- Sc$_{2}$Co$_{3}$Si (P6$_{3}$/mmc): HSE12s unit cell volume 158.5 Å³, number of atoms in the cell 12
- HfZr2TiO8 (C222): r2SCAN unit cell volume (24 atoms) 324.4 Å³
- MoNi$_{5}$ (Cmmm): r2SCAN unit cell volume (12 atoms) 134.4 Å³, volume per atom 11.20 Å³
- MgZr$_{2}$ScRu$_{2}$ (I4mm): PET-OMAD-S (machine-learned potential) conventional cell volume (Z = 4) 439.5 Å³
- LiBaN (Pnma): r2SCAN (remark: doubtful: two programs disagree under PBEsol) unit-cell volume 222.1 Å³, number of atoms in the cell 12
- NdRh3B2 (No. 191): r2SCAN unit cell volume (6 atoms) 80.58 Å³, volume per atom 13.43 Å³
- Y$_{2}$Pd$_{4}$CuGa$_{3}$ (P$\bar{4}$m2): r2SCAN unit cell volume 179.3 Å³, number of atoms in the cell 10, volume per atom 17.93 Å³
- Pt2GeSi (Pmn21): PBE unit-cell volume 129.5 Å³, number of formula units Z 2
- Au (Im$\bar{3}$m): TPSS cell volume V 34.94 Å³, number of atoms in the cell 2
- Ga2SnTe (I-42d): LDA unit cell volume (16 atoms) 466.0 Å³
- GaCrV$_{2}$O$_{6}$ (R3): r²SCAN+U unit cell volume (hexagonal axes) 298.5 Å³, number of atoms in the cell 30, volume per atom 9.950 Å³
- CuInSe2 (P-4m2): optB88-vdW unit cell volume (4 atoms) 104.6 Å³
- Pb$_{2}$ZnSe$_{3}$ (Cc): HSE06 unit cell volume (24 atoms) 723.9 Å³
- ZrWMo$_{2}$N$_{4}$ (P2/m): PET-MAD-S 1.6 (machine-learned potential) conventional cell volume 84.59 Å³, number of formula units Z 1
- Cu$_{3}$Ag$_{2}$ (P4/m): r2SCAN unit cell volume (10 atoms) 138.4 Å³
- CrPd6Au (P4/mmm): r2SCAN volume of the unit cell (Z = 1) 121.0 Å³, volume per atom 15.12 Å³